Compound & Space group & System & Functional & Isomer shift against CaSnO3 or SnO2 (Sn) [mm/s] & Quadrupole splitting (Sn) [mm/s] & Field gradient Vzz (Sn) [×10²¹ V/m²] & Field gradient's asymmetry (Sn) \\
\hline
BaAg2SnSe2S2 & C2 & 119Sn Mössbauer spectrum & r²SCAN+rVV10 & 1.47 & 0.17 & -2.00 & 0.36 \\
SnRaS$_2$ & No. 14 & 119Sn Mössbauer effect & r²SCAN+rVV10 & 2.80 & 1.63 & -19.3 & 0.34 \\
SnGa$_5$Mg$_4$ & No. 123 & 119Sn Mössbauer effect & r2SCAN meta-GGA & 2.79 & -0.16 & 1.94 & 0.00 \\
SnCuBiTe$_3$ & No. 11 & 119Sn Mössbauer effect & r²SCAN+rVV10 & 3.41 & 0.33 & -3.93 & 0.35 \\
Sn(SeO3)2 & R3 & 119Sn Mössbauer spectrum & r²SCAN+rVV10 & -0.01 & 0.32 & -3.81 & 0.00 \\
Sn$_3$Pd$_2$RhY$_3$ & No. 189 & 119Sn Mössbauer effect & r2SCAN meta-GGA & 1.67 & 0.40 & -4.85 & 0.07 \\
La8AgSn2 & C2/m & 119Sn Mössbauer spectrum & r2SCAN meta-GGA & 1.84 & -0.39 & 4.54 & 0.46 \\
SnFr$_6$Br$_8$ & No. 148 & 119Sn Mössbauer effect & r²SCAN+rVV10 & 4.21 & -0.08 & 0.98 & 0.00 \\